Calculated properties

Crystal	Functional	Level above the valence edge [eV]	Open-circuit voltage [V]
mercury impurity in a 400-nanometer Ga19In17N36 film doped to a level of 1 × 10¹⁷ per cubic centimeter	VASP (PBE+U)	0.7167	1.37